Compound  Symmetry  Functional  Spin polarisation near the Fermi level [%]  Maximum local spin moment [Bohr magnetons]
cerium iridium cobalt silicide (CeIrCoSi2)  C2, no. 5  DFT (PBEsol)  12.20  0.357